DFT results

Calculations on Sr3AsP [R-3, no. 148] (gap: own, wavelength: 589, thickness: 500) with r2SCAN with independent particles and optB88-vdW's gap, at 589 nm yield a refractive index at 589 nm of 3.55 and a birefringence at 589 nm of 0.046.